Computed values

Calculations on Hg2AsBr (space group Pmma) with r²SCAN+rVV10 yield a calculated smallest direct gap of 0.77 eV.
With r2SCAN, we obtain for NaRbO (space group No. 129) a static dielectric constant ε_0 of 12.